Crystal & Space group & Theory & Remark & Result \\
\hline
LiLuPdGe & F-43m & HSE06 & - & cell volume 265.3 Å³; number of atoms in the cell 16; volume per atom 16.58 Å³ \\
monoclinic Mo1 S35 Ta1 W17 & Cm & r2SCAN+rVV10 & - & volume of the conventional unit cell (108 atoms) 1943 Å³ \\
tetragonal Ca2 O6 Ti1 Zr1 & P4/mmm & rigid-ion Morse (force field) & - & cell volume V 127.2 Å³; number of formula units Z 1 \\
rock-salt NbC & - & LDA & - & cell volume V (8 atoms) 86.68 Å³ \\
half-Heusler ZrPdPb & F-43m & PBEsol & - & volume of the conventional unit cell 261.2 Å³; number of atoms in the cell 12 \\
trigonal Al3 Cu2 Rh1 & P-3m1 & PET-OMat-S (machine-learned potential) & - & unit cell volume (6 atoms) 80.10 Å³ \\
hexagonal Be3 Eu4 Si5 & P-6m2 & r2SCAN & - & unit cell volume (12 atoms) 238.4 Å³ \\
LiZn2InO4 & I-42m & optB88-vdW & - & volume of the unit cell 204.2 Å³; number of formula units Z 2 \\
tetragonal Mn2Sb & P4/nmm & vdW-DF-cx & - & conventional cell volume (Z = 2) 94.26 Å³ \\
rhombohedral Ga1 O3 Sc1 & R3c & vdW-DF-C09 & - & unit cell volume (hexagonal axes) 322.4 Å³; number of formula units Z 6 \\
cubic Pd1 Si1 & F-43m & PBEsol & doubtful & unit cell volume (Z = 4) 155.9 Å³; volume per atom 19.49 Å³ \\
Pb2SeTe & Pmc21 & MACE-MPA-0 (machine-learned potential) & - & unit cell volume (8 atoms) 269.7 Å³ \\
W3Se4 & R-3 & MACE-MPA-0 (machine-learned potential) & - & unit cell volume (hexagonal axes, 42 atoms) 935.3 Å³; volume per atom 22.27 Å³ \\
Cs3K3Te4Se2 & P-62m & r2SCAN+rVV10 & - & unit-cell volume 535.8 Å³; number of formula units Z 1; volume per atom 44.65 Å³ \\
monoclinic Mn1 O3 Tl1 & C2/m & r2SCAN+U & - & cell volume (20 atoms) 317.2 Å³; volume per atom 15.86 Å³ \\
FeSi-type OsSi & - & TM & - & unit cell volume (Z = 4) 105.8 Å³ \\
PtSe2 & R-3m & LDA & - & unit cell volume (hexagonal axes) 192.3 Å³; number of formula units Z 3 \\
orthorhombic Ba1 O6 Sr1 Zr2 & Amm2 & PBEsol & - & volume of the conventional unit cell 288.1 Å³; number of formula units Z 2; volume per atom 14.40 Å³ \\
tetragonal Cs2 Hg1 Se4 Sn1 & I-42m & r2SCAN+rVV10 & - & unit cell volume 526.4 Å³; number of atoms in the cell 16 \\
orthorhombic Ir1 La3 O7 & Cmcm & r2SCAN & - & conventional cell volume (Z = 4) 638.4 Å³; volume per atom 14.51 Å³ \\
monoclinic C1 Si4 & C2/m & PET-OMat-S (machine-learned potential) & - & conventional cell volume 288.7 Å³; number of atoms in the cell 20 \\
rhombohedral Al4 As1 Ga2 Sb5 & R3 & r2SCAN & - & cell volume V (hexagonal axes) 1010 Å³; number of atoms in the cell 36 \\
monoclinic Ni2 Si2 Ti1 W1 & P2$_{1}$/m & r2SCAN & - & volume of the conventional unit cell (Z = 2) 152.6 Å³; volume per atom 12.71 Å³ \\
orthorhombic C2 Hf1 N4 & Pnnm & r2SCAN+rVV10 & - & volume of the conventional unit cell (Z = 2) 205.4 Å³ \\